CaBeCl4 (I41/amd) by r²SCAN shifted to the HSE06 gap → refractive index at 589 nm (across c) 1.71, refractive index at 589 nm (along c) 1.74
monoclinic Cl6NpSc (C2/m) by HSE06 hybrid DFT → theoretical band gap 2.93 eV
Hg0.125Cd0.875Te/Cd0.4375Mg0.5625Te on CdTe(001) by HSE06 with spin–orbit coupling → electron barrier from the first layer into the second 0.706 eV, hole barrier from the first layer into the second 0.420 eV, theoretical first layer's gap 1.013 eV, theoretical second layer's gap 2.139 eV
tetragonal Ag2AsCuS4 (I-42m) by HSE06 hybrid DFT → formation energy -0.18 eV per atom
BaAgBiSe3 (P21/m), (010) surface, 6.4 Å film by HSE06 hybrid DFT → theoretical smallest direct gap 1.735 eV
CdZn3GeO6 (R3m), on the lattice of CdZn3SnO6 by r2SCAN meta-GGA (remark: without LO-TO splitting) → highest zone-center phonon frequency 560 cm⁻¹
trigonal ordered PbI1.5Cl0.5 (P-3m1) by r²SCAN+rVV10 → quadrupole coupling size (Cl) 6.36 MHz, highest NQR line (Cl) 3.18 MHz
single-layer palladium diselenide supported on Ti2CCl2 by r²SCAN+rVV10 → unrelaxed work of separation 0.233 J/m², spacing 3.26 Å, work function of the contact 4.63 eV, change of vacuum level on adding the sheet 0.103 eV
hexagonal Cu6GeLi (P-6m2) by r2SCAN meta-GGA → resistivity from phonons at 300 K (in the basal plane) 11.25 μΩ cm, resistivity from phonons at 300 K (along c) 6.710 μΩ cm, electron-phonon coupling constant λ 0.316, electrons' mean free path at 300 K 13.85 nm
cubic CrSbSe (P213) by HSE06 hybrid DFT → theoretical band gap 0.96 eV
monoclinic Ac2K2PaTe6 (C2/m) by r²SCAN+rVV10 → formation energy -1.53 eV per atom
Sc2Te1.875Se1.125 (Fddd), random solid solution by r²SCAN+rVV10 → formation energy -1.62 eV per atom
RbInPo2 (I4/mcm) by r²SCAN+rVV10 → mean electron effective mass 0.26 electron masses
Ti3GeN2 (P63/mmc) by r2SCAN meta-GGA → electron phonon coupling lambda 0.53, three lowest branches share of lambda 10 %, superconducting temperature 3.1 K, superconducting temperature anisotropic 3.6 K, superconducting temperature by McMillan's formula 3.6 K, superconducting temperature by Allen and Dynes formula 3.7 K
triclinic CoNi2Se4 (P-1) by HSE06 hybrid DFT → theoretical band gap 0.00 eV
monoclinic ordered SrSe0.2S0.8 (C2/m), lithium replacing strontium, Wyckoff position 4i (0.4, 0, 0.6), at the chemical potential limit that most favours the defect by r²SCAN+rVV10 with HSE06 band edges → formation energy with Fermi level at valence band top (charge +2) 1.50 eV, formation energy with Fermi level at valence band top (charge 0) 1.50 eV, formation energy with Fermi level at valence band top (charge -1) 2.17 eV